DFT results

vdW-DF2 predicts that InAlO2 [P63/mmc] has a volume of the conventional unit cell of 104.9 Å³, a number of formula units Z of 2 and a volume per atom of 13.11 Å³.

DFT-PBEsol gives Y2Pd3Pt3Si [P1, #1] a volume of the conventional unit cell (Z = 1) of 154.6 Å³.

rev-vdW-DF2 gives NbSn2PtS8 [P2/m, #10] a volume of the conventional unit cell (Z = 1) of 259.2 Å³.

r2SCAN+rVV10 gives LaCl2 [I4/mmm, #139] a volume of the conventional unit cell (Z = 2) of 149.0 Å³.

r2SCAN+rVV10 predicts that CsAl(CN2)2 [Pnma] has a volume of the conventional unit cell of 547.2 Å³ and a number of atoms in the cell of 32.

DFT-r2SCAN gives Zn12Sn [I4/mmm, #139] a volume of the conventional unit cell of 406.1 Å³ and a number of atoms in the cell of 26.

r2SCAN+rVV10 predicts that KAgSe [P63/mmc, #194] has a volume of the conventional unit cell (Z = 2) of 158.5 Å³ and a volume per atom of 26.42 Å³.

SOGGA gives Ru2Rh [I4/mmm, #139] a volume of the conventional unit cell (Z = 2) of 79.71 Å³.

CHGNet 0.3.0 (machine-learned potential) predicts that IrRuZnGa [F-43m, #216] has a volume of the conventional unit cell of 222.8 Å³, a number of formula units Z of 4 and a volume per atom of 13.92 Å³.

DFT-PBEsol predicts that Pt2NiSi2 [P3m1] has a volume of the conventional unit cell of 153.5 Å³ and a number of formula units Z of 2.

HSE12s predicts that Au3GeBi2 [I4/mmm, #139] has a volume of the conventional unit cell of 282.2 Å³ and a number of atoms in the cell of 12.

DFT-HSE06 predicts that ordered Mg0.2Hg0.4Zn0.4Te [I-4m2, #119] has a volume of the conventional unit cell (20 atoms) of 648.8 Å³ and a volume per atom of 32.44 Å³.

PET-OMat-S (machine-learned potential) gives IrBO3 [R-3c, #167] a volume of the conventional unit cell (hexagonal axes, 30 atoms) of 283.4 Å³.

DFT-PBEsol predicts that ScPt5Ga2 [I4/mmm, #139] has a volume of the conventional unit cell (16 atoms) of 240.1 Å³.

r2SCAN0 predicts that CsBeF3 [Pm-3m] has a volume of the conventional unit cell (Z = 1) of 62.65 Å³.

vdW-DF-C09 predicts that LuC3O6H3 [R3m, #160] has a volume of the conventional unit cell (hexagonal axes, Z = 3) of 349.0 Å³ and a volume per atom of 8.950 Å³.